formula	theory	remark	result
LaCuO₂(011̄2) on a CaSe(100) substrate	r²SCAN+rVV10	-	work per unit area to separate the interface into two free surfaces 0.728 J m⁻²; shortest interfacial contact distance 2.30 Å; dipole potential step across the interface -0.453 eV
KTaO₃(110) on a CaS(100) substrate, lattice match 2	r²SCAN+rVV10	-	work per unit area to separate the interface into two free surfaces 0.815 J m⁻²; shortest interfacial contact distance 2.19 Å; dipole potential step across the interface 0.0783 eV
Mg(0001) deposited on Ta-terminated TaN(0001) (ε-TaN structure)	r²SCAN+rVV10	this method failed its lab check	reversible work per unit area to separate the interface into two free surfaces 3.28 J m⁻²; W_adh (upper limit 2 × metal surface energy) 1.33 J m⁻²; contact angle 0 °
MnO₂(100) on a monoclinic Al₂O₃(100) substrate	r²SCAN+rVV10	-	work per unit area to separate the interface into two free surfaces 0.92 J m⁻²; shortest interfacial contact distance 1.83 Å; dipole potential step across the interface 1.00 eV
MnS(100) on a Ba₂ZrS₄(001) substrate	r²SCAN+rVV10	-	work per unit area to separate the interface into two free surfaces 0.711 J m⁻²; shortest interfacial contact distance 2.46 Å; dipole potential step across the interface 1.58 eV
P63/mmc Pt2B(10-10) on Fm-3m Au(100), fit 4	r²SCAN+rVV10	-	work per unit area to separate the interface into two free surfaces 2.73 J m⁻²; shortest interfacial contact distance 2.27 Å; work function difference (film minus the substrate) 0.295 eV
NdCd(110) on a Cu₃VS₄(110) substrate	r²SCAN+rVV10	this method failed a lab check: work of separation	work per unit area to separate the interface into two free surfaces 1.74 J m⁻²
PrHg(100) on a Cr(100) substrate	r²SCAN+rVV10	-	work per unit area to separate the interface into two free surfaces 2.25 J m⁻²; shortest interfacial contact distance 2.84 Å; work function difference (film minus the substrate) -0.604 eV
Fm-3m ScSe(100) on F-43m GaN(110)	r²SCAN+rVV10	this method failed a lab check: work of separation	work per unit area to separate the interface into two free surfaces 1.56 J m⁻²
CdZnTe₂(100) [zincblende (110)] on a BiOF(001) substrate	r²SCAN+rVV10	-	work per unit area to separate the interface into two free surfaces 0.323 J m⁻²; shortest interfacial contact distance 2.39 Å; dipole potential step across the interface 0.588 eV
NdN(100) on a Si₃Ge(110) [diamond structure (100)] substrate	r²SCAN+rVV10	-	work per unit area to separate the interface into two free surfaces 1.50 J m⁻²; shortest interfacial contact distance 1.75 Å; dipole potential step across the interface -2.36 eV
F-43m AlAs(110) on Fd-3m Si(110), fit 3	r²SCAN+rVV10	-	reversible work per unit area to separate the interface into two free surfaces 1.88 J m⁻²; shortest interfacial contact distance 2.38 Å; potential energy step across the interfacial dipole layer -0.44 eV
SmRh(110) on a Ba₃P₄(010) substrate	r²SCAN+rVV10	this method failed a lab check: work of separation	work per unit area to separate the interface into two free surfaces 1.27 J m⁻²
Cmc21 Ge2ON2(110) on F-43m ZnS(110)	r²SCAN+rVV10	-	work per unit area to separate the interface into two free surfaces 0.76 J m⁻²; shortest interfacial contact distance 1.95 Å; dipole potential step across the interface 0.70 eV
C2/m MnPS3(001) on P63/mmc MoTe2(0001)	r²SCAN+rVV10	-	work per unit area to separate the interface into two free surfaces 0.291 J m⁻²; shortest interfacial contact distance 3.87 Å; dipole potential step across the interface -0.111 eV
cubic C(100) on a Ba₂ZnSb₂(010) substrate	r²SCAN+rVV10	-	work per unit area to separate the interface into two free surfaces 1.04 J m⁻²; shortest interfacial contact distance 2.26 Å; dipole potential step across the interface 2.59 eV
CoAl(100) on a MgO(100) substrate	r²SCAN+rVV10	this method failed a lab check: work of separation	work per unit area to separate the interface into two free surfaces 1.55 J m⁻²
Bi(0001) deposited on ZrN(001) (rock salt type)	r²SCAN+rVV10	-	reversible work per unit area to separate the interface into two free surfaces 0.97 J m⁻²; W_adh (upper limit 2 × metal surface energy) 0.62 J m⁻²; contact angle 0 °
TlBiS₂(0001) on a PbTe(111) substrate	r²SCAN+rVV10	-	work per unit area to separate the interface into two free surfaces 0.52 J m⁻²; shortest interfacial contact distance 2.88 Å; dipole potential step across the interface -0.13 eV
cubic GeTe(100) on a Pb₂ZrTiO₆(110) [perovskite (100)] substrate	r²SCAN+rVV10	-	work per unit area to separate the interface into two free surfaces 0.84 J m⁻²; shortest interfacial contact distance 1.98 Å; dipole potential step across the interface 1.07 eV
Ni₃Sn₄(001) on a t-ZrO₂(100) substrate	r²SCAN+rVV10	this method failed a lab check: work of separation	work per unit area to separate the interface into two free surfaces 0.868 J m⁻²
TiGe₂(111) on a TiH₂(101) substrate	r²SCAN+rVV10	-	work per unit area to separate the interface into two free surfaces 1.58 J m⁻²; shortest interfacial contact distance 2.16 Å; work function difference (film minus the substrate) 0.349 eV
P-31m CaSb2O6(10-11) on Fm-3m AgCl(100)	r²SCAN+rVV10	-	work per unit area to separate the interface into two free surfaces 0.613 J m⁻²; shortest interfacial contact distance 2.24 Å; dipole potential step across the interface 0.249 eV
KCl(100) on an AuI(001) substrate	r²SCAN+rVV10	-	work per unit area to separate the interface into two free surfaces 0.191 J m⁻²; shortest interfacial contact distance 3.88 Å; dipole potential step across the interface -0.155 eV
InGa₃N₄(010) [wurtzite (11-20)] on a La₄Ti₃O₁₂(101̄4) substrate	r²SCAN+rVV10	-	work per unit area to separate the interface into two free surfaces 1.69 J m⁻²; shortest interfacial contact distance 1.91 Å; dipole potential step across the interface 1.49 eV
Ir₂Si(001) on a Cu(100) substrate, lattice match 2	r²SCAN+rVV10	-	work per unit area to separate the interface into two free surfaces 3.50 J m⁻²; shortest interfacial contact distance 2.46 Å; work function difference (film minus the substrate) 0.401 eV
Fd-3m TiW(111) [bcc (111)] on C2/c CaGa4O7(20-1)	r²SCAN+rVV10	this method failed a lab check: work of separation	work per unit area to separate the interface into two free surfaces 3.93 J m⁻²
GaO₂H(100) on a K₂HgO₂(001) substrate, lattice match 2	r²SCAN+rVV10	-	work per unit area to separate the interface into two free surfaces 0.506 J m⁻²; shortest interfacial contact distance 0.979 Å; dipole potential step across the interface 2.44 eV
cubic ZnS(110) on a Si(110) substrate	r²SCAN+rVV10	-	reversible work per unit area to separate the interface into two free surfaces 2.09 J m⁻²; shortest interfacial contact distance 2.25 Å; potential energy step across the interfacial dipole layer -0.34 eV
Mg(0001) on a ScPt₃(111) substrate	r²SCAN+rVV10	-	work per unit area to separate the interface into two free surfaces 3.05 J m⁻²; shortest interfacial contact distance 2.52 Å; work function difference (film minus the substrate) -1.08 eV
ZrC(100) on a CsPbF₃(100) substrate	r²SCAN+rVV10	this method failed a lab check: work of separation	work per unit area to separate the interface into two free surfaces 1.13 J m⁻²
Fm-3m Li2O(111) on Pnna BiNbO4(010)	r²SCAN+rVV10	-	work per unit area to separate the interface into two free surfaces 1.25 J m⁻²; shortest interfacial contact distance 1.78 Å; dipole potential step across the interface -0.752 eV